With GGA-PBE, we obtain for rhombohedral Co2Fe3 (space group #166) a cell volume (hexagonal axes, Z = 3) of 172.7 Å³.
Calculations on K2TaNbO6 (space group Pmm2) with SevenNet-0 (machine-learned potential) yield a cell volume (10 atoms) of 133.8 Å³ and a volume per atom of 13.38 Å³.
Calculations on cubic Ti3GaO (space group #221) with GGA-PBEsol yield a cell volume of 66.75 Å³ and a number of atoms in the cell of 5.
Calculations on orthorhombic Ca2Rh2Hg (space group #71) with HSE yield a cell volume (Z = 2) of 216.2 Å³ and a volume per atom of 21.62 Å³.
With r²SCAN, we obtain for orthorhombic Sc2FeNiGa4 (space group #38) a cell volume of 251.0 Å³ and a number of atoms in the cell of 16.
Calculations on CsFe2PdCl8 (space group C2/m) with r2SCAN+U+rVV10 yield a cell volume of 676.6 Å³, a number of atoms in the cell of 24 and a volume per atom of 28.19 Å³.
With CHGNet 0.3.0 (machine-learned potential), we obtain for monoclinic HfVSi2O7 (space group #5) a cell volume (Z = 2) of 263.4 Å³.
Calculations on Sr2CaO3 (space group P-3m1) with r²SCAN yield a cell volume of 96.68 Å³ and a number of atoms in the cell of 6.
With r2SCAN+rVV10, we obtain for orthorhombic Eu5Cd2Sb5F (space group #63) a cell volume of 1463 Å³, a number of atoms in the cell of 52 and a volume per atom of 28.13 Å³.
With r2SCAN+rVV10, we obtain for monoclinic C7H7CaNO6 (space group #15) a cell volume of 891.4 Å³ and a number of atoms in the cell of 88.
Calculations on trigonal AgAuPdSn (space group #156) with SevenNet-0 (machine-learned potential) yield a cell volume (4 atoms) of 76.47 Å³ and a volume per atom of 19.12 Å³.
With SevenNet-l3i5+D3(BJ) (machine-learned potential), we obtain for LiGaS2 (space group I-42d) a cell volume of 310.3 Å³ and a number of formula units Z of 4.